DFT results

hcp yttrium (space group P63/mmc, #194) | LDA | volume of the unit cell: 59.86 Å³ | number of atoms in the cell: 2 | volume per atom: 29.93 Å³
triclinic Mg2SnBi (space group P1, #1) | r²SCAN+rVV10 | volume of the unit cell: 228.1 Å³ | number of atoms in the cell: 8